Calculated properties

formula & symmetry & method & result \\
\hline
RbTlCrF4 & I-4m2 & r²SCAN+U & computed least direct gap 1.85 eV \\
barium selenite & P21/c & DFT-PBE & computed least direct gap 4.17 eV \\
zinc fluorogermanate & R3 & DFT-HSE06 & computed least direct gap 7.31 eV; density 4.41 g/cm³; energy above competing phases 16 meV/atom \\
aluminium antimonate & P21212 & DFT-HSE06 & computed least direct gap 4.08 eV; density 5.89 g/cm³ \\
Pd2TeI2 & Cccm & DFT-HSE06 & computed least direct gap 0.71 eV \\
KLaSiS4 & P21 & DFT-HSE06 & computed least direct gap 3.69 eV \\
CuNbTe2 & P63mc & DFT-HSE06 & computed least direct gap 1.03 eV \\
RbAs & P3121 & HSEsol & computed least direct gap 1.80 eV; density 3.75 g/cm³; energy above competing phases 61 meV/atom \\
pyrite-type zinc diselenide & - & DFT-HSE06 & computed least direct gap 1.93 eV \\
cubic perovskite lithium strontium hydride & - & DFT-HSE06 & computed least direct gap 3.95 eV \\
CsSrAs & Pnma & HSE06+D3 & computed least direct gap 2.26 eV; density 4.65 g/cm³; energy above competing phases -48 meV/atom \\
IrSbP & P21/c & DFT-HSE06 & computed least direct gap 1.52 eV \\